{"formula": "half-Heusler HfNiSi", "xc": "SevenNet-0 (machine-learned potential)", "unit cell volume [Å³]": 195.6, "number of formula units Z": 4, "volume per atom [Å³]": 16.30}
{"formula": "PbLa4I5", "sg": "C2/m, monoclinic", "xc": "r2SCAN+rVV10", "conventional cell volume [Å³]": 795.0, "number of atoms in the cell": 20}
{"formula": "Ag2PdF5", "sg": "C2/c, monoclinic", "xc": "r²SCAN", "unit cell volume [Å³]": 457.9, "number of atoms in the cell": 32}
{"formula": "Ni2C", "sg": "I4/mcm, tetragonal", "xc": "HSE06", "remark": "doubtful", "volume of the unit cell (12 atoms) [Å³]": 107.3}
{"formula": "MgZrCo2", "sg": "Fm-3m", "xc": "PBEsol", "volume of the unit cell [Å³]": 225.7, "number of atoms in the cell": 16}
{"formula": "Ag3VO4", "sg": "C2/c, monoclinic", "xc": "r2SCAN+rVV10", "unit-cell volume (32 atoms) [Å³]": 450.6}
{"formula": "BiNbC2", "sg": "P6_3mc, hexagonal", "xc": "LDA", "volume of the conventional unit cell [Å³]": 146.9, "number of formula units Z": 2}
{"formula": "rhombohedral LiNbO3", "sg": "R3c, rhombohedral", "xc": "PBEsol", "conventional cell volume (hexagonal axes) [Å³]": 315.6, "number of atoms in the cell": 30}
{"formula": "As2TeS2", "sg": "C2, monoclinic", "xc": "r2SCAN+rVV10", "cell volume [Å³]": 502.0, "number of atoms in the cell": 20}
{"formula": "Hf4RhIn", "sg": "P4/mmm, tetragonal", "xc": "r²SCAN", "unit cell volume [Å³]": 121.7, "number of formula units Z": 1}
{"formula": "MgRhIn4", "sg": "I4/mcm", "xc": "r²SCAN", "unit cell volume [Å³]": 519.4, "number of atoms in the cell": 24}
{"formula": "Ca2FeAsO6", "sg": "P4mm, tetragonal", "xc": "r2SCAN+U", "cell volume V (10 atoms) [Å³]": 119.8}
{"formula": "A-type Y2O3", "sg": "P-3m1", "xc": "PBE", "unit-cell volume (Z = 1) [Å³]": 68.81}
{"formula": "Al2O3", "sg": "R-3, rhombohedral", "xc": "r²SCAN", "cell volume V (hexagonal axes) [Å³]": 267.6, "number of atoms in the cell": 30}
{"formula": "CuAu-I GaAlAs2", "xc": "HSE06", "unit cell volume [Å³]": 91.72, "number of formula units Z": 1}
{"formula": "BaIn2Te2", "sg": "R-3m, rhombohedral", "xc": "optB86b-vdW", "unit cell volume (hexagonal axes, Z = 3) [Å³]": 546.0, "volume per atom [Å³]": 36.40}